Ni4GeSi [#11], C_{i} defect; DFT (r2SCAN); interstitial carbon binding energy: -2.57 eV; V(host + one C atom) − V(host): 8.3 Å³; total magnetic moment of the cell with one extra C atom relative to the pristine cell: 0.00 Bohr magnetons